Computed values

compound  symmetry  functional  volume [Å³/atom]
triclinic K<sub>2</sub>Sn<sub>2</sub>Se<sub>5</sub>O  P1  MACE-MPA-0 (machine-learned potential)  31.8
monoclinic SrCu<sub>2</sub>Al  C2/m  HSE06  21.6